Calculated properties

formula	symmetry	method	result
C12H18Br2	P21/c	r2SCAN+rVV10	convex hull distance ΔE_hull 120 meV atom⁻¹; cohesive energy 4.37 eV per atom; density 1.86 g/cm^3
triclinic ordered Na1.5Li1.5FeCO7P	P1	r2SCAN+U	convex hull distance ΔE_hull 30 meV atom⁻¹; density 2.97 g/cm^3